Task: estimate the r²SCAN, initial state alone result for tetragonal Rh2CaP2 (I4/mmm) (element: Rh).
Answer: mean initial-state Rh 3d5/2 core-level binding energy 307.21 eV and range of initial-state Rh 3d5/2 binding energies across sites 0.00 eV